Task: estimate the evGW0@PBEsol result for In₄Ag₄Se₅S₃ (P1, #1).
Answer: computed VBM–CBM gap 0.87 eV

Q: What does DFT-r2SCAN give for Zr₂₄Y₂O₅₁ (Pmm2, #25)?
A: The formation energy is -3.70 eV/atom.

Q: What does DFT-r2SCAN give for YSbO₄ (P-1, #2)?
A: The max. principal κL (300 K, BTE, r2SCAN) is 6.45 W/mK.

Task: estimate the DD-RSH-CAM+SOC result for CH₆N₃O₄Re (P-1, #2).
Answer: computed VBM–CBM gap 6.90 eV

Task: estimate the DFT-r2SCAN result for Al₃Cu₂Sc (P6/mmm, #191).
Answer: 11 component of the elastic stiffness tensor in Voigt notation 206 GPa, 12 component of the elastic stiffness tensor in Voigt notation 50.6 GPa, 13 component of the elastic stiffness tensor in Voigt notation 63.7 GPa, 33 component of the elastic stiffness tensor in Voigt notation 241 GPa and 44 component of the elastic stiffness tensor in Voigt notation 86.2 GPa

Q: What does DFT-r2SCAN give for CuPd₁₂Fe₃ (P4/mmm, #123)?
A: The electric field gradient Vzz at Cu is 0.43 ×10²¹ V/m², the asymmetry parameter of the electric field gradient at Cu is 0.00, the magnitude of e²qQ/h at the Cu site is 2.26 MHz and the max. NQR freq. (Cu) is 1.13 MHz.

Q: What does DFT-r2SCAN give for Sn₃Ca₂O₈ (P6₃mc, #186)?
A: The largest ωLO among the polar modes is 662 cm^-1.

Task: estimate the r2SCAN+rVV10 result for Be₄Mg₂S₃Se₃ (P3m1, #156) (remark: doubtful: it includes the strain energy of another functional's geometry).
Answer: formation energy -1.19 eV/atom